{"compound": "Mo4O4(PO4)5", "space_group": "Cc", "method": "r2SCAN+U", "calculated direct band gap [eV]": 1.25}